Calculated properties

At the r2SCAN meta-GGA level, the Ag2TbSi2 (101) surface (space group I4/mmm, No. 139) (terminated by Tb over Ag and, on the other side, terminated by Ag over Si) shows a mean surface energy of 1.44 J/m² and a mean tensile surface stress averaged over directions of 0.6 N/m.
According to r2SCAN meta-GGA, the Ni3Ca (10-11) surface (space group R-3m, No. 166) (terminated by Ca over Ni and, on the other side, terminated by Ni over Ca) has a mean surface energy of 1.45 J/m² and a mean tensile surface stress averaged over directions of 2.2 N/m.
At the r2SCAN meta-GGA level, the Sn2VNb3C2 (0001) surface (space group P3m1, No. 156) (terminated by Sn over Nb, C, Nb, Sn and V and, on the other side, terminated by Nb over C and V) shows a mean surface energy of 1.74 J/m² and a mean tensile surface stress averaged over directions of 3.2 N/m.
According to r2SCAN meta-GGA, the Cu2RhHf (001) surface (space group I4/mmm, No. 139) (terminated by HfRh over 2 Cu and, on the other side, terminated by 2 Cu over HfRh) has a mean surface energy of 2.12 J/m² and a mean tensile surface stress averaged over directions of 2.1 N/m.